At the DFT-PBEsol level, A15 Cr₃Ga shows a spin moment of Cr of 0.00 μB.